- AlSi7C7N in R3m: HSE06 magnetic moment 0.00 μB per formula unit
- W4Mo4Re3Si22 in Cm: r²SCAN magnetic moment 0.00 μB per formula unit